Y<sub>16</sub>BiMo<sub>15</sub>O<sub>48</sub> (yttrium bismuth molybdenum oxide) (P-1) by r2SCAN+U → cell volume V (Z = 1) 1004 Å³
Rb<sub>2</sub>Pu<sub>2</sub>F<sub>7</sub> (rubidium plutonium fluoride) (Cmmm) by r²SCAN → volume of the conventional unit cell 437.1 Å³, number of atoms in the cell 22
Lu2Ni2In (Cmmm) by r2SCAN+rVV10 → unit-cell volume (Z = 2) 187.5 Å³
cubic Laves phase ZrCo<sub>2</sub> by vdW-DF-cx → cell volume (24 atoms) 316.2 Å³
NaNbN<sub>2</sub> (sodium niobium nitride) (Pnma) by r2SCAN+rVV10 → volume of the conventional unit cell 214.4 Å³, number of formula units Z 4, volume per atom 13.40 Å³
As<sub>3</sub>Fe<sub>2</sub>AlO<sub>9</sub> (Cmmm) by PET-OMat-S (machine-learned potential) (remark: doubtful: it relaxed to a cell whose proportions differ from the given one's by over 8%) → volume of the conventional unit cell 347.6 Å³, number of atoms in the cell 30
Na<sub>2</sub>GeS<sub>3</sub> (Cmc2<sub>1</sub>) by GGA-PBE → cell volume 618.6 Å³, number of formula units Z 4
Ca<sub>3</sub>Hg<sub>2</sub>As<sub>4</sub> (calcium mercury arsenide) (C2/m) by PET-OMAD-S (machine-learned potential) → volume of the unit cell 414.8 Å³, number of atoms in the cell 18, volume per atom 23.04 Å³
Na<sub>2</sub>CdGe<sub>2</sub>S<sub>6</sub> (Cc) by HSEsol → unit cell volume (44 atoms) 1049 Å³, volume per atom 23.84 Å³
Na2CeSbTe4 (P2/m) by r2SCAN+rVV10 → volume of the conventional unit cell 259.0 Å³, number of atoms in the cell 8
niobium zirconium tantalum sulfide NbZrTaS6 (P3m1, no. 156) by GGA-PBE → unit cell volume (Z = 1) 162.5 Å³
Si<sub>2</sub>(CN<sub>2</sub>)N<sub>2</sub> (P4<sub>2</sub>/m) by r²SCAN → cell volume V (Z = 2) 257.3 Å³
Sc<sub>5</sub>Se<sub>2</sub> (scandium selenide) (C2/c) by r²SCAN → volume of the conventional unit cell (28 atoms) 617.1 Å³, volume per atom 22.04 Å³
In<sub>3</sub>PSb<sub>2</sub> (P3m1) by GGA-PBEsol → unit cell volume 188.7 Å³, number of atoms in the cell 6, volume per atom 31.45 Å³
L12 Au<sub>3</sub>Cu by PET-OMat-S (machine-learned potential) → volume of the conventional unit cell (Z = 1) 65.91 Å³
Na<sub>3</sub>NiSb<sub>2</sub> (sodium nickel antimonide) (Ibam) by GGA-PBE → volume of the unit cell 663.8 Å³, number of formula units Z 4